Computed values

At the GAM level, RuNiAl₂ [P4/mmm] shows a cell volume (Z = 1) of 51.31 Å³.
At the DFT-r2SCAN level, CuAu-ordered InGaSb₂ shows a cell volume of 128.0 Å³, a number of formula units Z of 1 and a volume per atom of 32.00 Å³.